Simulation summary

BeTeO4 [I-4], +3.6% shear strain between [100] and [001] / PBEsol / static dielectric constant: 6